With r2SCAN, we obtain for SrAg<sub>6</sub>Ga<sub>2</sub> in P4/mmm a real part of the dielectric function at 633 nm of -16 and an imaginary permittivity ε″ at 633 nm of 11.
With r2SCAN, we obtain for Er<sub>6</sub>Ni<sub>2</sub>Sn in Immm a real part of the dielectric function at 633 nm of -2.1 and an imaginary permittivity ε″ at 633 nm of 19.
With r2SCAN, we obtain for La2Ni3OsSi4 in P-4m2 a real part of the dielectric function at 633 nm of 2.1 and an imaginary permittivity ε″ at 633 nm of 17.
Calculations on Ca2Pt2Ga in Immm with r2SCAN yield a real part of the dielectric function at 633 nm of -0.40 and an imaginary permittivity ε″ at 633 nm of 7.3.
With r2SCAN, we obtain for Ti2Rh5As in Pbam a real part of the dielectric function at 633 nm of 18 and an imaginary permittivity ε″ at 633 nm of 32.
Calculations on Ni2PtSi in I4/mcm with r2SCAN yield a real part of the dielectric function at 633 nm of -2.3 and an imaginary permittivity ε″ at 633 nm of 31.
With r2SCAN, we obtain for Ag<sub>4</sub>GaSn in Imma a real part of the dielectric function at 633 nm of -10 and an imaginary permittivity ε″ at 633 nm of 20.
Calculations on Pt<sub>9</sub>Zn<sub>2</sub>In in P4/mmm with r2SCAN yield a real part of the dielectric function at 633 nm of 3.0 and an imaginary permittivity ε″ at 633 nm of 35.
Calculations on cubic Laves phase PrMg<sub>2</sub> with r2SCAN yield a real part of the dielectric function at 633 nm of -5.3 and an imaginary permittivity ε″ at 633 nm of 12.
With r2SCAN, we obtain for Y2Cu7 in R-3m a real part of the dielectric function at 633 nm of -10 and an imaginary permittivity ε″ at 633 nm of 11.
Calculations on GeP in R-3m with r2SCAN+rVV10 yield a real part of the dielectric function at 633 nm of 16 and an imaginary permittivity ε″ at 633 nm of 1.8.
Calculations on SrAgGa<sub>2</sub> in Cmcm with r2SCAN yield a real part of the dielectric function at 633 nm of -6.8 and an imaginary permittivity ε″ at 633 nm of 18.
Calculations on HoRhZn in Pnma with r2SCAN yield a real part of the dielectric function at 633 nm of -1.8 and an imaginary permittivity ε″ at 633 nm of 23.
With r2SCAN, we obtain for Sc<sub>2</sub>S in P6<sub>3</sub>/mmc a real part of the dielectric function at 633 nm of 2.9 and an imaginary permittivity ε″ at 633 nm of 11.
With r2SCAN, we obtain for TiCuZnIn in Pmmm a real part of the dielectric function at 633 nm of -0.06 and an imaginary permittivity ε″ at 633 nm of 12.
Calculations on Sr2Cu3InSn4 in P-4m2 with r2SCAN yield a real part of the dielectric function at 633 nm of 5.7 and an imaginary permittivity ε″ at 633 nm of 19.
With r2SCAN, we obtain for MgZn2-type DyOs<sub>2</sub> a real part of the dielectric function at 633 nm of -2.2 and an imaginary permittivity ε″ at 633 nm of 37.
With r2SCAN, we obtain for HfRhCuZn in I-4m2 a real part of the dielectric function at 633 nm of 3.6 and an imaginary permittivity ε″ at 633 nm of 25.
With r2SCAN, we obtain for Sr3Mg2In3 in Immm a real part of the dielectric function at 633 nm of -7.9 and an imaginary permittivity ε″ at 633 nm of 18.
With r2SCAN, we obtain for Pd<sub>4</sub>CuSb in Cmmm a real part of the dielectric function at 633 nm of -8.0 and an imaginary permittivity ε″ at 633 nm of 15.
With r2SCAN, we obtain for NbRuPd<sub>2</sub> in Pmma a real part of the dielectric function at 633 nm of 2.9 and an imaginary permittivity ε″ at 633 nm of 40.
With r2SCAN, we obtain for Rh<sub>7</sub>Ir<sub>5</sub> in Cmmm a real part of the dielectric function at 633 nm of -34 and an imaginary permittivity ε″ at 633 nm of 38.
Calculations on TaFe<sub>2</sub>Pd in P4/mmm with r2SCAN yield a real part of the dielectric function at 633 nm of 20 and an imaginary permittivity ε″ at 633 nm of 33.
Calculations on Cu<sub>2</sub>NiSi in I-4m2 with r2SCAN yield a real part of the dielectric function at 633 nm of -3.5 and an imaginary permittivity ε″ at 633 nm of 12.